{"compound": "Sr5BaSSe3Te2", "space_group": "Cm", "system": "-2.4% uniaxial strain along [100]", "method": "SevenNet-0 (machine-learned potential)", "strain energy Es [meV/atom]": 3.812, "applied uniaxial stress (σ > 0 for tension) [GPa]": -1.530}
{"compound": "cesium palladium hydride Cs2PdH4", "space_group": "P4_2/mnm", "system": "+1.2% uniaxial strain along [001]", "method": "DFT-LDA", "strain energy Es [meV/atom]": 0.117, "applied uniaxial stress (σ > 0 for tension) [GPa]": 0.152}
{"compound": "GaInPSb", "space_group": "P222_1", "system": "+3% biaxial strain in the (001) plane", "method": "SG4", "strain energy Es [meV/atom]": 11.63, "mean biaxial stress (tension positive) [GPa]": 2.287}
{"compound": "MgSbO2F", "space_group": "P2_1/m", "system": "+1% uniaxial strain along [001]", "method": "rVV10", "strain energy Es [meV/atom]": 0.321, "applied uniaxial stress (σ > 0 for tension) [GPa]": 0.709}
{"compound": "rock-salt quicklime", "system": "+1.6% biaxial strain in the (111) plane", "method": "DFT-LDA", "strain energy Es [meV/atom]": 5.209, "mean biaxial stress (tension positive) [GPa]": 3.987}
{"compound": "magnesium lanthanum copper phosphide MgLaCuP2", "space_group": "P3m1", "system": "-1.6% biaxial strain in the (11-20) plane", "method": "OFR2", "strain energy Es [meV/atom]": 5.626, "mean biaxial stress (tension positive) [GPa]": -2.763}
{"compound": "AlInPAs", "space_group": "Pmm2", "system": "+0.75% uniaxial strain along [001]", "method": "GGA-PBEsol", "strain energy Es [meV/atom]": 0.253, "applied uniaxial stress (σ > 0 for tension) [GPa]": 0.455}
{"compound": "CsOsF6 (cesium hexafluoroosmate(V))", "space_group": "R-3m", "system": "+1% uniaxial strain along [1-100], other dimensions held", "method": "SevenNet-l3i5 (machine-learned potential)", "strain energy Es [meV/atom]": 0.213, "applied uniaxial stress (σ > 0 for tension) [GPa]": 0.336}
{"compound": "vanadium cobalt germanide VCoGe", "space_group": "P6_3/mmc", "system": "-2.4% biaxial strain in the (0001) plane", "method": "HSE", "strain energy Es [meV/atom]": 20.27, "mean biaxial stress (tension positive) [GPa]": -11.49}
{"compound": "ilmenite-type magnesium metagermanate", "space_group": "R-3", "system": "-2% uniaxial strain along [0001]", "method": "CHGNet 0.3.0+D3(BJ) (machine-learned potential)", "strain energy Es [meV/atom]": 2.074, "applied uniaxial stress (σ > 0 for tension) [GPa]": -3.391}
{"compound": "yttrium scandium aluminum nitride YScAlN3", "space_group": "P3m1", "system": "-1.6% uniaxial strain along [1-100]", "method": "N12", "strain energy Es [meV/atom]": 2.714, "applied uniaxial stress (σ > 0 for tension) [GPa]": -4.879}
{"compound": "monoclinic indium germanate", "system": "-3.6% biaxial strain in the (100) plane", "method": "vdW-DF-cx", "strain energy Es [meV/atom]": 17.24, "mean biaxial stress (tension positive) [GPa]": -5.989}
{"compound": "In-Au-Ni-Sn compound InAuNiSn", "space_group": "P3m1", "system": "+1.5% biaxial strain in the (11-20) plane", "method": "HSE", "remark": "doubtful", "strain energy Es [meV/atom]": 3.287}
{"compound": "Ti7W5", "space_group": "Cmmm", "system": "+1.5% biaxial strain in the (001) plane", "method": "EAM (force field)", "strain energy Es [meV/atom]": 5.468, "mean biaxial stress (tension positive) [GPa]": 3.425}
{"compound": "Mg5Hg2S4Se3", "space_group": "R3m", "system": "+1.5% biaxial strain in the (11-20) plane", "method": "GGA-PBEsol", "strain energy Es [meV/atom]": 2.506, "mean biaxial stress (tension positive) [GPa]": 1.120}
{"compound": "Zn3MgSe3Te", "space_group": "P3m1", "system": "+1% biaxial strain in the (11-20) plane", "method": "r²SCAN", "strain energy Es [meV/atom]": 1.575, "mean biaxial stress (tension positive) [GPa]": 1.003}
{"compound": "Al5In2As4Sb3", "space_group": "R3m", "system": "+1.5% uniaxial strain along [0001], other dimensions held", "method": "r²SCAN", "strain energy Es [meV/atom]": 2.312, "applied uniaxial stress (σ > 0 for tension) [GPa]": 1.797}
{"compound": "Rb2GeF4Br2", "space_group": "I4/mmm", "system": "+1.5% biaxial strain in the (100) plane", "method": "GGA-PBEsol", "strain energy Es [meV/atom]": 1.002, "mean biaxial stress (tension positive) [GPa]": 0.419}
{"compound": "indium gallium nitride InGa3N4", "space_group": "R3m", "system": "+0.75% shear strain between [1-100] and [11-20]", "method": "r2SCAN+D4", "strain energy Es [meV/atom]": 0.225, "shearing stress (τ) [GPa]": 0.785}
{"compound": "Ta2O5", "space_group": "Cmmm", "system": "+2.4% biaxial strain in the (010) plane, other dimensions held", "method": "SevenNet-l3i5 (machine-learned potential)", "strain energy Es [meV/atom]": 26.69, "mean biaxial stress (tension positive) [GPa]": 11.93}
{"compound": "strontium gallium tin silicide Sr3Ga2SnSi", "space_group": "Imm2", "system": "+0.75% shear strain between [001] and [100]", "method": "PET-OMAD-S (machine-learned potential)", "strain energy Es [meV/atom]": 0.129, "shearing stress (τ) [GPa]": 0.200}
{"compound": "Sc2GeSb2Te7", "space_group": "P-3m1", "system": "+2% biaxial strain in the (0001) plane, other dimensions held", "method": "rVV10", "strain energy Es [meV/atom]": 6.733, "mean biaxial stress (tension positive) [GPa]": 1.617}
{"compound": "B4P2AsSb", "space_group": "P-4m2", "system": "-4.5% uniaxial strain along [001], other dimensions held", "method": "GFN1-xTB (tight binding)", "strain energy Es [meV/atom]": 23.37, "applied uniaxial stress (σ > 0 for tension) [GPa]": -12.78}
{"compound": "Au-Ag-In-Sn compound Au2AgIn2Sn", "space_group": "P-4m2", "system": "-0.75% biaxial strain in the (001) plane", "method": "r²SCAN", "remark": "doubtful", "strain energy Es [meV/atom]": 0.215}
{"compound": "rhombohedral graphite (carbon)", "space_group": "R-3m", "system": "+1% uniaxial strain along [11-20]", "method": "r2SCAN+rVV10", "strain energy Es [meV/atom]": 2.778, "applied uniaxial stress (σ > 0 for tension) [GPa]": 10.41}
{"compound": "Ga3PAs2", "space_group": "I-4m2", "system": "+1.2% biaxial strain in the (001) plane", "method": "GGA-PBEsol", "strain energy Es [meV/atom]": 2.155, "mean biaxial stress (tension positive) [GPa]": 1.407}
{"compound": "alpha-tantalum hemicarbide", "system": "-4.5% biaxial strain in the (10-10) plane", "method": "MACE-MPA-0 (machine-learned potential)", "strain energy Es [meV/atom]": 108.9, "mean biaxial stress (tension positive) [GPa]": -29.63}
{"compound": "uranium iron arsenide UFeAs2", "space_group": "P4/nmm", "system": "+2% uniaxial strain along [100]", "method": "PET-OMat-S (machine-learned potential)", "strain energy Es [meV/atom]": 2.994, "applied uniaxial stress (σ > 0 for tension) [GPa]": 2.682}
{"compound": "ScGe2SbTe5", "space_group": "P3m1", "system": "+2% biaxial strain in the (0001) plane", "method": "r2SCAN+rVV10", "strain energy Es [meV/atom]": 6.232, "mean biaxial stress (tension positive) [GPa]": 1.705}
{"compound": "Al5GaP5As", "space_group": "Cm", "system": "+2% biaxial strain in the (001) plane, other dimensions held", "method": "SCAN+rVV10", "strain energy Es [meV/atom]": 11.04, "mean biaxial stress (tension positive) [GPa]": 4.028}
{"compound": "ZnMgGeS4", "space_group": "I-4", "system": "-1.2% uniaxial strain along [110]", "method": "r2SCAN+SOC", "strain energy Es [meV/atom]": 0.678, "applied uniaxial stress (σ > 0 for tension) [GPa]": -0.836}
{"compound": "magnesium cadmium mercury selenide MgCd2Hg2Se5", "space_group": "I-4m2", "system": "-2.4% uniaxial strain along [110]", "method": "r²SCAN", "strain energy Es [meV/atom]": 1.182, "applied uniaxial stress (σ > 0 for tension) [GPa]": -0.530}